formula & symmetry & system & theory & remark & result \\
\hline
C$_2$Gd$_6$NO$_3$ & C2/m, No. 12 & - & r²SCAN & - & magnetic moment 0.00 μB/atom \\
Pu & Fddd & (100) surface, 9.6 Å film & r²SCAN & - & mean distance to the nearest neighbour 2.373 Å; distance between the film's outermost nuclei 8.772 Å; shortest distance between two atoms 2.362 Å \\
Hf-Zr-Ni-Bi compound HfZr$_2$Ni$_4$Bi$_4$ & I$\bar{4}$2m, No. 121 & - & r²SCAN & without LO-TO splitting & highest zone-center phonon 220 cm-1 \\
NaInSe$_2$ (sodium indium selenide) & P$\bar{3}$m1, No. 164 & biaxially strained by -1% in the (0001) plane & GGA-PBEsol & doubtful & static dielectric constant 15.9 \\
KRhF$_4$ (potassium rhodium fluoride) & C2/c, No. 15 & - & r²SCAN & - & hole mass (along b) 5.4 m_e; hole mass (along c) 5.5 m_e; hole mass (normal to the bc plane) 25 m_e \\
hexagonal molybdenum disulfide (0001)/monoclinic Ba$_3$P$_{14}$(011) & - & - & r2SCAN+rVV10 with HSE06 band edges & - & valence offset (film less substrate) 0.722 eV; conduction offset (film less substrate) -0.267 eV \\
AuGaSb & P-1 & - & r²SCAN & - & quadrupole coupling size (Sb) 107 MHz; highest NQR line (Sb) 28.8 MHz \\
Ta$_2$Te (tantalum telluride) & P4/nmm, No. 129 & - & r²SCAN & - & bulk modulus 54 GPa \\
ordered Ba$_{0.75}$Ca$_{0.25}$Ag & P4/mmm, No. 123 & - & r²SCAN & - & unscreened plasma energy of free electrons 4.02 eV; sunlight absorbed by an opaque piece 45 %; daylight through a 10 nm film 39 %; width of hyperbolic range 0.00 eV; mean interband ε2 from 800 to 2500 nm 10 \\
Ti-Ru-Al compound TiRuAl$_2$ & F$\bar{4}$3m, No. 216 & biaxially strained by +1.2% in the (001) plane & GGA-PBEsol & - & energy relative to the unstrained cell 1.103 meV/atom; mean in-plane stress, positive in tension 1.090 GPa \\
VPt2 on Ge(111) & - & - & r²SCAN & - & interface energy 0.57 J/m² \\
ClN$_3$Pb & P2$_1$/m, No. 11 & +2.4% [001] uniaxial strain, lateral dimensions fixed & r²SCAN & - & energy relative to the unstrained cell 1.730 meV/atom; uniaxial stress, positive in tension 1.296 GPa \\
Ag$_3$FeF$_8$ (silver iron fluoride) & P1, No. 1 & - & PBEsol+U & signs depend on the cell's orientation & piezoelectric stress coefficient (e11) -0.01 C/m²; piezoelectric stress coefficient (e12) 0.02 C/m²; piezoelectric stress coefficient (e13) -0.01 C/m²; piezoelectric stress coefficient (e14) -0.01 C/m²; piezoelectric stress coefficient (e15) 0.00 C/m²; piezoelectric stress coefficient (e16) 0.02 C/m² \\
CaF$_{10}$Te$_2$ & C2/c, No. 15 & - & r2SCAN+rVV10 shifted to the HSE06 gap & - & onset of direct absorption at 1 per μm 6.94 eV; calculated onset above band gap 0.17 eV; onset of direct absorption at 10 per μm 7.03 eV; direct absorption at 589 nm 0.00 per μm; efficiency of an ideal solar cell 0.5 μm thick by direct absorption 0.0 % \\
Mg7SiN6 & Ibam & - & r²SCAN & - & rms displacement along one axis at 0 K (Mg) 0.051 Å; rms displacement along one axis at 0 K (Si) 0.039 Å; rms displacement along one axis at 0 K (N) 0.054 Å \\
Ba$_3$PbCl$_8$ (barium lead chloride) & I4/mmm, No. 139 & - & r2SCAN+rVV10 & - & electron mass (in the ab plane) 0.74 m_e; electron mass (along c) 45 m_e \\
LiCrMo$_2$O$_8$ (lithium chromium molybdenum oxide) & P$\bar{1}$, No. 2 & - & r2SCAN+U & - & elastic constant (C11) 173 GPa; elastic constant (C12) 53.5 GPa; elastic constant (C13) 31.3 GPa; elastic constant (C22) 161 GPa; elastic constant (C23) 54.0 GPa; elastic constant (C33) 68.3 GPa \\
Ba-Bi compound Ba$_2$Bi$_3$ & Immm, No. 71 & biaxially strained by +1% in the (001) plane & DFT-LDA & - & density of states within about 0.2 eV of the Fermi level 0.498 states/eV per atom \\
Pd-Ag compound PdAg & Pm$\bar{3}$m, No. 221 & (110) facet & r²SCAN & - & work function 4.90 eV \\
film of indium(101) on ε-TaN-structured tantalum nitride (10$\bar{1}$1) & - & - & r2SCAN+rVV10 & - & work of separation 1.67 J/m²; work of adhesion (at most twice the metal's surface energy) 1.03 J/m²; contact angle 0 degrees; spacing 1.84 Å \\
SrIn$_2$Se$_4$ (strontium indium selenide) & I422, No. 97 & - & WC & - & elastic constant C13 17.21 GPa; elastic constant C33 87.79 GPa; elastic constant C44 16.91 GPa; Poisson's ratio (Hill average) 0.261; longitudinal speed of sound in a polycrystal 3.244 km/s; transverse speed of sound in a polycrystal 1.845 km/s \\
Fr$_3$MoS$_4$ (francium molybdenum sulfide) & Pmmn, No. 59 & - & r2SCAN+rVV10 & - & formation energy -1.17 eV/atom \\
TlCoCrCl$_6$ (thallium cobalt chromium chloride) & C2, No. 5 & - & HSE & - & calculated band gap 3.05 eV \\
ZrGe2 on CdZnTe2(001) & - & - & r²SCAN & - & interface energy 0.37 J/m² \\